crystal & symmetry & method & result \\
\hline
MgPd$_{3}$Au$_{3}$ & P6$_{3}$/m & r2SCAN & resistivity times mean free path along worst axis 20.5 ×10⁻¹⁶ Ω m² \\
PdPt$_{2}$Bi$_{4}$ & C2/m & r2SCAN+rVV10 & resistivity times mean free path along worst axis 20.1 ×10⁻¹⁶ Ω m² \\
Ti2CoZn2 & I4/mmm & r2SCAN & resistivity times mean free path along worst axis 33.0 ×10⁻¹⁶ Ω m²; spin polarisation of current -19 % \\
Sc$_{3}$ZnIn & Cmcm & r2SCAN & resistivity times mean free path along worst axis 75.1 ×10⁻¹⁶ Ω m²; spin polarisation of current -17 % \\
Ir$_{2}$TiAl & I4/mmm & r2SCAN & resistivity times mean free path along worst axis 220 ×10⁻¹⁶ Ω m² \\
Ti4RuIr3 & Fmmm & r2SCAN & resistivity times mean free path along worst axis 11.8 ×10⁻¹⁶ Ω m² \\
LaHfRh & P4/nmm & r2SCAN & resistivity times mean free path along worst axis 12.8 ×10⁻¹⁶ Ω m² \\
Sc$_{5}$Ru$_{4}$Zn & P4/mmm & r2SCAN & resistivity times mean free path along worst axis 11.7 ×10⁻¹⁶ Ω m² \\